PET-MAD-S 1.6 (machine-learned potential) predicts that ordered Al₀.₂₅In₀.₇₅P₀.₇₅Sb₀.₂₅ [Pm] (+2.4% strain along the [100] axis, no transverse cell relaxation) has a lowest optical phonon at the zone centre (negative if imaginary) of 51.21 cm⁻¹.
r2SCAN gives KLaS2 [R-3m] (-1.5% uniaxial strain along [1-100]) a lowest optical phonon at the zone centre (negative if imaginary) of 95.29 cm⁻¹, a mean electronic relative permittivity of 4.362 and a long-wavelength refractive index (mean over directions) of 2.088.
PBEsol predicts that HfS₄Sr₂ [Pbam] has a lowest optical phonon at the zone centre (negative if imaginary) of 20.91 cm⁻¹.
PBEsol predicts that AgNi₃Ru₂ [P4/mmm] has a lowest optical phonon at the zone centre (negative if imaginary) of 90.30 cm⁻¹.
PBEsol predicts that ordered Zn₁.₅Cd₀.₅BiPN₄ [P1] (at the lattice parameters of Zn₃CdIn₂P₂N₈) has a lowest optical phonon at the zone centre (negative if imaginary) of 46.47 cm⁻¹.
HSE06 predicts that FeGa [Cmcm] (remark: not the ground state) has a lowest optical phonon at the zone centre (negative if imaginary) of 49.02 cm⁻¹.
r²SCAN+D3(BJ) gives MgO2 [Pa-3] a lowest optical phonon at the zone centre (negative if imaginary) of 227.5 cm⁻¹, a mean electronic relative permittivity of 2.851, a long-wavelength refractive index (mean over directions) of 1.688 and a birefringence (extraordinary less ordinary index) of 0.000.
PBEsol predicts that Al₄Cu₂IrPt [Cmm2] has a lowest optical phonon at the zone centre (negative if imaginary) of 47.80 cm⁻¹.